DFT results

Formula & Symmetry & Theory & Volume [Å³ per atom] \\
\hline
Bi2Mn2O7 & Fd-3m & DFT (r2SCAN) & 11.8 \\
YbGe(PO₄)₂ & C2/c, monoclinic & DFT (r2SCAN) & 11.7 \\
AlSbO₃S & P1̄, triclinic & r²SCAN+rVV10 & 15.2 \\
O (oxygen) & Cmme, orthorhombic & DFT (LDA) & 10.9 \\